Computed values

Mn9SiGe2 (space group P-3m1) by r2SCAN+rVV10 (remark: another spin order may be lower) -> total magnetic moment per formula unit 27.30 μB
Fe2Ti2O7 (space group C2/m) by r2SCAN+U -> net magnetic moment 0.00 μB per formula unit
Ti3SiO (space group Cmcm) by r2SCAN -> magnetic moment per formula unit 0.00 μB
Fe2Y2O3S3 (space group P-4m2) by PBE (remark: another spin order may be lower) -> net magnetic moment 4.33 μB per formula unit
NbGeSb (space group Pnma) by r2SCAN -> magnetic moment 0.00 μB/formula unit
cesium tin iodide (space group Cmmm) by r2SCAN -> net magnetic moment 0.00 μB/formula unit
Mg2GeSiN4 (space group I-42m) by r2SCAN -> M_tot per f.u. 0.00 Bohr magnetons
RuCu3O5 (space group P2/m) by r2SCAN (remark: the magnetic order is undecided) -> net moment per formula unit 0.00 μB
La3CCl3 (space group I4_132) by r2SCAN -> total magnetic moment 0.00 μB per formula unit
AlHg2CuSe4 (space group I-4) by HSE06 -> total spin moment 0.00 μB/formula unit
HgH2PO4 (space group P-1) by HSE06+D3 -> total spin moment 0.00 μB per formula unit
Mn2CuCrO4F4 (space group Immm) by r2SCAN (remark: another spin order may be lower) -> magnetic moment 11.00 μB per formula unit
BaLa2O4 (space group Fd-3m) by HSE06 -> magnetic moment 0.00 μB per formula unit
Mg3Ir4Sn (space group I4/mmm) by r2SCAN -> magnetic moment per formula unit 0.00 μB
TaYSiO6 (space group P-1) by PBE -> total spin moment per formula unit 0.00 μB
CdCu2B2O6 (space group P2_1/c) by r2SCAN -> net magnetic moment 0.00 μB per formula unit
Gd2OBr2 (space group P-3m1) by r2SCAN+rVV10 -> total spin moment 0.00 μB/formula unit
Ti3Zn2O8 (space group P4_332) by HSE06 -> net magnetic moment 0.00 μB/formula unit
MnTl2NaCl5 (space group Cmc2_1) by r2SCAN+U+rVV10 -> magnetic moment per formula unit 0.00 μB
Ga2ZnDyGe3 (space group P1) by r2SCAN (remark: 4f moments left out) -> total magnetic moment per formula unit 0.00 μB
Be16UC9 (space group R-3m) by r2SCAN (remark: the magnetic order is undecided) -> total magnetic moment per formula unit 0.08 μB
Sc7ThN8 (space group P4/mmm) by r2SCAN -> magnetic moment per formula unit 0.00 μB
CaAl2ThO6 (space group P21/m) by r2SCAN -> total magnetic moment 0.00 μB per formula unit
Ti2BCl2 (space group R-3m) by r2SCAN+rVV10 -> magnetic moment 0.00 μB/formula unit